At the r2SCAN+U level, monoclinic AgFeMo₂O₈ [C2/c, no. 15] shows a mean atoms-in-molecules (AIM) charge on Ag of 0.78 e, a mean atoms-in-molecules (AIM) charge on Fe of 2.03 e, a mean atoms-in-molecules (AIM) charge on Mo of 2.78 e and a mean atoms-in-molecules (AIM) charge on O of -1.05 e.
At the HSE06 level, monoclinic Cl₆Fe₂Sn [C2/m, no. 12] shows a maximum magnitude of the atomic-sphere moment μ(Fe) of 3.62 μB.
At the r²SCAN level, tetragonal BaMg₄Sn₂ [P4₂/mnm, no. 136] shows an imaginary part of the interband dielectric function at 3 eV of 14 and an imaginary part of the interband dielectric function at 5 eV of 4.3.
According to r²SCAN, tetragonal FeMnSi₄ [P4/mmm, no. 123] has a mass density of 4.93 g/cm^3, an energy above the convex hull of competing phases of 61 meV/atom, a cohesive energy per atom of 4.63 eV atom⁻¹ and a N(EF) of 0.34 per eV per atom.
At the r2SCAN+U shifted to the HSE06 gap level, tetragonal Ba₃Ce₂F₂O₅ [I4/mmm, no. 139] shows an ordinary refractive index at 589 nm of 1.98 and a refractive index for 589 nm light polarised parallel to the c-axis of 1.92.
According to r2SCAN+rVV10 with HSE06 band edges, a Hᵢ center in orthorhombic CsSe₃TmZn [Cmcm, no. 63] has a zero-phonon line (ZPL) for electron capture at q = 0 of 1.81 eV and a reorganisation energy λ for electron capture by a centre of charge 0 of 1.38 eV.
According to r²SCAN, P on Si's site next to Y on Zr's site in ZrSiO4 [I41/amd] has an E(0/2−) - E_VBM of 5.03 eV.
According to MACE-MPA-0 (machine-learned potential), a v(O)⁰ center (site 1 of 4) in monoclinic O₈Ru₃Ti [P2/m, no. 10] (vs. pure elements, 48 atoms/cell) has an E_f of 3.00 eV.
According to r2SCAN+U, LaZnFeSnO6 [Pc] has a TN of 22 K, a mean-field estimate of the ordering temperature of 34 K, a Weiss constant θ of -71 K, a spin-wave bandwidth of 4.3 meV, a maximum magnon velocity of 2.5 km s⁻¹ and a velocity of the slowest spin waves of 1.2 km s⁻¹.
At the r2SCAN+rVV10 level, monoclinic LaSSb [P2₁/m, no. 11] shows a G of 43 GPa and a Young's modulus of 108 GPa.
At the PBEsol level, wurtzite-derived Mg₂N₃Sb shows an atomic volume of 13.6 Å³/atom.
According to r²SCAN, triclinic KLi₄NbO₅ [P-1, no. 2] has a formation energy per atom of -2.42 eV atom⁻¹.
At the r2SCAN+SOC level, monoclinic La₄O₄Se₄Ti [C2/m, no. 12] (remark: The undoped crystal's own electrons and holes change the coefficient by 10 μV/K or more up to 10¹⁸ per cm³ at 600 K and up to 10¹⁹ at 900 K, and the second set's often at heavier doping and lower temperature too. Those values, of which some even have their sign reversed, hang on the gap, and on giving electrons and holes the same relaxation time. r2SCAN usually makes a gap too narrow. HSE06 gives these bands a gap of 1.42 eV) shows an undoped thermopower at 600 K with ∇T along the direction of best electrical conduction of -695 μV K⁻¹, an undoped thermopower at 900 K with ∇T along the direction of best electrical conduction of -462 μV K⁻¹, an undoped Seebeck coefficient along the second-best conducting direction at 600 K of 780 μV K⁻¹, an undoped Seebeck coefficient along the second-best conducting direction at 900 K of 559 μV K⁻¹, an intrinsic Seebeck coefficient along the least conductive principal axis at 600 K of 707 μV K⁻¹ and an intrinsic Seebeck coefficient along the least conductive principal axis at 900 K of 530 μV K⁻¹.
At the r²SCAN level, rhombohedral BaGeNi₂ [R-3m, no. 166] shows a Ba 5p PDOS per atom integrated over occupied states of 6.0, a centroid of the occupied Ba 5p PDOS (EF = 0) of -13.95 eV, a Ni 3d PDOS per atom integrated over occupied states of 9.0, a centroid of the occupied Ni 3d PDOS (EF = 0) of -1.83 eV, a Ge 4s PDOS per atom integrated over occupied states of 1.5 and a centroid of the occupied Ge 4s PDOS (EF = 0) of -9.30 eV.
At the r2SCAN+rVV10 level, orthorhombic Ag₂Br₂ClCs [Cmcm, no. 63] shows a me* along b of 0.37 mₑ, an electron effective mass along [100] of 0.39 mₑ and an electron effective mass along c of 0.42 mₑ.
According to MACE-MPA-0 (machine-learned potential), monoclinic CGe₃Pb₂ [Cm, no. 8] (at a pressure of 6 GPa) has a lowest optical-branch frequency at the BZ center (negative for an imaginary mode) of 34.50 cm⁻¹.